* Ca2InSi (calcium indium silicide) (P21/m): r²SCAN interband ε2 (0.5 eV) 4.5, interband ε2 (0.75 eV) 3.9, interband ε2 (1 eV) 7.7, interband ε2 (1.25 eV) 11, interband ε2 (1.5 eV) 13, interband ε2 (2 eV) 18
* ScIrIn2 intermetallic (Cmcm): r²SCAN interband ε2 (0.5 eV) 46, interband ε2 (0.75 eV) 28, interband ε2 (1 eV) 17, interband ε2 (1.25 eV) 15, interband ε2 (1.5 eV) 19, interband ε2 (2 eV) 21
* La4CoPt intermetallic (C2/c): r²SCAN interband ε2 (0.5 eV) 84, interband ε2 (0.75 eV) 45, interband ε2 (1 eV) 30, interband ε2 (1.25 eV) 23, interband ε2 (1.5 eV) 20, interband ε2 (2 eV) 18
* Nb3Rh2Pt intermetallic (P4/mmm): r²SCAN interband ε2 (0.5 eV) 57, interband ε2 (0.75 eV) 35, interband ε2 (1 eV) 27, interband ε2 (1.25 eV) 27, interband ε2 (1.5 eV) 29, interband ε2 (2 eV) 35